Simulation summary

Q: What does DFT-PBE give for Eu₅Au₁₁In₄ (I4, #79)?
A: The cell volume (40 atoms) is 930.4 Å³.

Q: What does r2SCAN+rVV10 give for CaI2 (C2/m)?
A: The cell volume (Z = 6) is 739.8 Å³ and the volume per atom is 41.10 Å³.

Q: What does MS2 give for MoNi2Ga (P4/mmm)?
A: The unit cell volume (4 atoms) is 48.91 Å³.

Q: What does DFT-r2SCAN give for B2 PtAl (Pm-3m)?
A: The unit-cell volume is 28.81 Å³ and the number of formula units Z is 1.

Task: estimate the DFT-r2SCAN result for Te6O11Cl2 (P21).
Answer: unit cell volume (Z = 2) 671.8 Å³

Task: estimate the PET-OMat-S (machine-learned potential) result for BaHfSbBi (R3m, #160).
Answer: unit cell volume (hexagonal axes, 12 atoms) 402.3 Å³

Task: estimate the DFT-HSE06 result for Ca₃HfZr₂N₆ (C2/m, #12).
Answer: unit-cell volume (24 atoms) 314.8 Å³

Task: estimate the MACE-MPA-0 (machine-learned potential) result for Al₃PtCu₄ (P2/m, #10) (remark: doubtful: it relaxed to a cell whose proportions differ from the given one's by over 8%).
Answer: cell volume V 107.6 Å³ and number of atoms in the cell 8